We ran DFT-PBEsol on Al6P2As3Sb (space group P-4m2, no. 115) and found that its unit-cell volume is 275.5 Å³ and its number of atoms in the cell is 12.
When NbSe2F (space group Amm2) is calculated with DFT-PBEsol, the unit-cell volume (16 atoms) is 425.7 Å³ and the volume per atom is 26.61 Å³.
When La2Rh2In intermetallic (space group P4/mbm, no. 127) is calculated with SevenNet-l3i5 (machine-learned potential), the unit-cell volume is 238.6 Å³ and the number of atoms in the cell is 10.
We ran DFT-r2SCAN on Ag2CdSnTe4 (space group I-42m) and found that its unit-cell volume (Z = 2) is 543.4 Å³.
When CaCs2SiO4 (space group Pca2_1, no. 29) is calculated with DFT-r2SCAN, the unit-cell volume is 1246 Å³, the number of formula units Z is 8 and the volume per atom is 19.47 Å³.
We ran PBE+D3(BJ) on Mo2SSe3 (space group P3m1, no. 156) and found that its unit-cell volume is 114.5 Å³ and its number of formula units Z is 1.
When Cd3MgSSe3 (space group P3m1) is calculated with PET-MAD-S 1.6 (machine-learned potential), the unit-cell volume (8 atoms) is 218.0 Å³ and the volume per atom is 27.25 Å³.
We ran HSEsol on chalcopyrite CdGeP2 and found that its unit-cell volume is 349.9 Å³ and its number of formula units Z is 4.
When Cd6Se4TeS (space group Cm, no. 8) is calculated with PET-OMat-S (machine-learned potential), the unit-cell volume is 726.0 Å³ and the number of atoms in the cell is 24.
When CsBPO4F (space group P213) is calculated with HSEsol, the unit-cell volume is 455.4 Å³, the number of formula units Z is 4 and the volume per atom is 14.23 Å³.
We ran PET-OMat-S (machine-learned potential) on the rubidium tin arsenide Rb2SnAs2 (space group Ibam, no. 72) and found that its unit-cell volume is 768.1 Å³ and its number of formula units Z is 4.
We ran DFT-PBEsol on the nickel germanide Ni2Ge (space group P6_3/mmc, no. 194) and found that its unit-cell volume (Z = 2) is 68.68 Å³.
We ran GFN1-xTB (tight binding) on BP (space group P-6m2, no. 187) (remark: doubtful: it relaxed to a cell whose proportions differ from the given one's by over 8%) and found that its unit-cell volume (Z = 1) is 22.02 Å³ and its volume per atom is 11.01 Å³.
We ran SCAN+rVV10 on Hg2SeS (space group P-4m2) and found that its unit-cell volume is 108.6 Å³ and its number of atoms in the cell is 4.
When La2CdIrO6 (space group P21/c) is calculated with DFT-r2SCAN, the unit-cell volume (Z = 2) is 272.6 Å³.
When the strontium calcium oxide SrCaO2 (space group P4/mmm, no. 123) is calculated with DFT-r2SCAN, the unit-cell volume is 62.36 Å³, the number of formula units Z is 1 and the volume per atom is 15.59 Å³.